First-principles data

At the DFT-r2SCAN level, La₄AsN₃ (Pmmn) shows a volume of the conventional unit cell of 374.4 Å³ and a number of formula units Z of 2.